Computed values

| formula | space group | functional | result |
|---|---|---|---|
| SrLaRu2Si2 | P4mm | HSE06 | cell volume V (Z = 1) 136.6 Å³ |
| WZrSe4 | P-6m2 | optB88-vdW | cell volume V (6 atoms) 141.4 Å³ |